First-principles data

crystal; space group; case; method; remark; formation enthalpy [eV atom⁻¹]; measured
trigonal MgZn3SSe3; P3m1; -; LDA; doubtful: it includes the strain energy of another functional's geometry; -0.82; -
orthorhombic CsGdHgSe3; Cmcm; -; BLYP; -; -1.23; -
monoclinic LiFe2Cl6; C2; -; r2SCAN+U+rVV10; -; -1.26; -
jadarite NaLiHSiB3O8; -; -; revPBE; -; -2.22; -
Ho6MnBi2; P-62m; -; r2SCAN+rVV10; -; -0.57; -
rhombohedral Pb7Se3Te4; R-3m; R-3m-type order, 43% pairs of dissimilar atoms; GGA-PBEsol; -; -0.44; -
cubic Sr2ZrHfO6; Fm-3m; -; HSE; doubtful: it includes the strain energy of another functional's geometry; -3.40; -
HfPt2S3Se3; Cm; -; rVV10; -; -0.71; -
LiGe2As3; Imm2; -; PET-OMat-S (machine-learned potential); -; -0.15; -
tetragonal Zn11Se10; P-4m2; -; r2SCAN+rVV10; -; -0.73; -
Mg4N2Se; Cmcm; -; GGA-PBEsol; -; -0.86; -
orthorhombic Ga3AsN2; Cmc2_1; -; GGA-PBEsol; -; -0.34; -
orthopyroxene manganese metagermanate; -; -; BLYP; -; -1.59; -
tetragonal Ba2Pt2InSnGe4; P4mm; 1/1 superlattice; PET-MAD-S 1.6 (machine-learned potential); -; -0.67; -
rhombohedral CoGe7; R-3m; -; r²SCAN; -; 0.04; -
rhombohedral HfZrSnSe6; R3; -; optB86b-vdW; doubtful: it includes the strain energy of another functional's geometry; -0.96; -
tetragonal Tl2PBi; I-42d; -; PET-OMAD-S (machine-learned potential); -; 0.25; -
rhombohedral MgNb4N4; R-3m; -; r²SCAN; -; -1.16; -
CaC2-type lutetium dicarbide; I4/mmm; -; r²SCAN; -; -0.30; formation enthalpy -0.404 eV/atom (298 K)
orthorhombic C2H5Li2NO6S; Pna2_1; -; r2SCAN+rVV10; -; -1.23; -
cubic FeIn4; Im-3m; -; optB88-vdW; -; 0.11; -
cubic Cs2RbLaF6; Fm-3m; -; BLYP; -; -3.60; -
tetragonal CuZr2As3; P-4m2; -; N12; -; -0.76; -
VOF; Fdd2; -; r2SCAN+U; -; -2.83; -